Calculated properties

When tetragonal AuIr4PdZn6 [I4/mmm] is calculated with r2SCAN, the density is 14.60 g/cm³, the mean distance to the nearest neighbour is 2.599 Å, the lattice constant a is 4.309 Å, the lattice constant c is 17.95 Å, the mean distance from Au to its 14 nearest neighbours is 2.829 Å and the mean distance from Pd to its 14 nearest neighbours is 2.830 Å.
We ran r2SCAN on orthorhombic Bi2Sc5Si2 [Cmce] and found that its unscreened plasma energy of free electrons is 1.75 eV, its least unscreened plasma energy over polarisations is 1.00 eV, its lowest plasmon is 15.59 eV, its sunlight absorbed by an opaque piece is 53 %, its daylight through a 10 nm film is 31 % and its width of hyperbolic range is 0.00 eV.
When tetragonal Au2Cu5Si [I4/mmm] is calculated with r2SCAN, the states at Fermi level with spin-orbit coupling is 0.28 per eV per atom.
We ran r2SCAN+rVV10 on monoclinic AuRbS3 [C2/c] and found that its volume is 26.8 Å³/atom.
When TiSi2(111) [Fddd]/hexagonal MoSe2(0001) is calculated with r2SCAN+rVV10, the shortest distance across is 2.92 Å and the interface dipole is -0.01 eV.
We ran CAM-B3LYP on triclinic AuCdF5 [P-1] ((001)-plane biaxial strain: -0.75%) and found that its computed band gap is 7.50 eV.
When orthorhombic IrMnZr [Imma] is calculated with r2SCAN, the log moment slope with log volume is 1.10 and the hydrostatic bulk modulus is 179 GPa.
We ran r2SCAN on orthorhombic IrMn3V4 [Pmmm] and found that its bulk modulus is 126 GPa.
When trigonal Bi2PY3 [P-3m1] is calculated with r2SCAN+rVV10, the elastic constant (C11) is 118 GPa, the elastic constant (C12) is 36.4 GPa, the elastic constant (C13) is 51.3 GPa, the elastic constant (C33) is 113 GPa, the elastic constant (C44) is 59.3 GPa and the elastic constant (C14) is 18.3 GPa.
When non-crystalline Bi0.61Al0.32Ta0.07O1.57 is calculated with r2SCAN+rVV10 (remark: a learned potential made the glass), the electronic dielectric constant is 4.53 and the static dielectric constant is 23.3.
We ran r2SCAN on monoclinic Ag3F6Ir [P21/c] and found that its elastic constant (C44) is 5.3 GPa, its elastic constant (C55) is 8.4 GPa, its elastic constant (C66) is 8.1 GPa, its elastic constant (C15) is 3.9 GPa, its elastic constant (C25) is -0.1 GPa and its elastic constant (C35) is 6.8 GPa.
When Pnma GeS(100) on P63/mmc MoS2(0001) is calculated with r2SCAN+rVV10 with HSE06 band edges, the valence offset (film less substrate) is 0.520 eV and the conduction offset (film less substrate) is 0.762 eV.
We ran HSE06 + SOC on half-Heusler RhScTe and found that its undoped Seebeck coefficient (600 K) is 214 μV/K and its undoped Seebeck coefficient (900 K) is 125 μV/K.
We ran r2SCAN0 on monoclinic ordered In0.5Al0.5S0.5Te0.5 [Pm] (+1% biaxial (001) strain at constant perpendicular cell length) and found that its computed smallest direct gap is 2.775 eV.
When YMgTl [P-62m] is calculated with HSE06 + SOC, the undoped Seebeck coefficient with scattering by density of states (300 K) is -5 μV/K, the undoped Seebeck coefficient with scattering by density of states (600 K) is 0 μV/K and the undoped Seebeck coefficient with scattering by density of states (900 K) is 8 μV/K.
When the (10-14) surface of ZrNb3(PO4)6 [R3] (ending in O over 3 O, from the bulk band edges) is calculated with r2SCAN, the surface ionization energy is 6.41 eV.
When monoclinic CoCrSi2 [P21] is calculated with r2SCAN, the volume is 11.3 Å³/atom.
We ran r2SCAN on hexagonal CMn2Zn [P63/mmc] (remark: metallic, and in good metals electrons carry most of the heat) and found that its bulk over shear modulus is 1.43, its longitudinal sound speed is 6.32 km/s, its transverse sound speed is 3.80 km/s, its mean sound speed is 4.20 km/s, its Debye temperature is 555 K and its minimum lattice thermal conductivity is 1.5 W/(m K).
When triclinic C16H20Cl2CuN8O6 [P-1] is calculated with HSE06, the computed least direct gap is 3.48 eV.
When tetragonal AlSc [P4/mmm] is calculated with r2SCAN, the log moment slope with log volume is 0.93 and the hydrostatic bulk modulus is 81.1 GPa.
When LiCrF6 [Pna21] is calculated with r2SCAN+U+rVV10, the computed least direct gap is 0.92 eV.
We ran r2SCAN on orthorhombic Ag2Au7Cu2 [Imm2] and found that its mean Bader charge (Cu) is 0.39 e, its mean Bader charge (Ag) is 0.25 e and its mean Bader charge (Au) is -0.18 e.
We ran r2SCAN+rVV10 on orthorhombic Ba3NbOP3 [Pnma] and found that its rms displacement along one axis at 298 K (Ba) is 0.109 Å, its rms displacement along one axis at 298 K (Nb) is 0.089 Å, its rms displacement along one axis at 298 K (P) is 0.113 Å and its rms displacement along one axis at 298 K (O) is 0.103 Å.
When tetragonal ordered Sc0.5Ga0.25Al0.25N [P4/mmm] is calculated with r2SCAN, the mean electron effective mass is 0.31 m_e.
When triclinic Cl4PdPtS4 [P-1] is calculated with PBEsol+DMFT, the largest lasting moment of a d shell in the paramagnet is 0.000 μB and the largest instantaneous moment of a d shell is 0.959 μB.
When tetragonal As3IrNi4Y2 [P-4m2] is calculated with r2SCAN, the nearest neighbours (Ni–As) is 2.28 Å, the nearest neighbours (Ni–Ir) is 2.44 Å and the nearest neighbours (Y–Ni) is 3.01 Å.
We ran r2SCAN + SOC on trigonal Br3CsHg [P3121] and found that its undoped Seebeck coefficient (900 K) is -698 μV/K.
When cubic BeS(100)/monoclinic ZnWO4(010) is calculated with r2SCAN+rVV10, the work of separation is 1.52 J/m², the shortest distance across is 1.70 Å and the interface dipole is 0.73 eV.
We ran r2SCAN+SOC on tetragonal AlPd2Zr3 [P4/mmm] and found that its density of states within about 0.4 eV of the Fermi level is 0.858 states/eV per atom.
We ran r2SCAN on Mg2Pd4AuSb [R-3m] and found that its quadrupole coupling size (Sb) is 46.3 MHz and its highest NQR line (Sb) is 13.9 MHz.
We ran r2SCAN on orthorhombic Hf3MgPt2 [Pmc21] and found that its states at the Fermi level per eV per atom of its element (Hf 5d) is 0.86 and its states at the Fermi level per eV per atom of its element (Pt 5d) is 0.14.
We ran r2SCAN on anatase-type O2Sn and found that its density is 6.13 g/cm³, its energy above competing phases is 86 meV/atom and its cohesive energy is 4.76 eV/atom. As measured, O2Sn (P42/mnm) has a cohesive energy of 4.7714 eV per atom (enthalpy of atomisation at 298.15 K). As measured, O2Sn (tetragonal, P42/mnm) has a density of 7 g/cm³.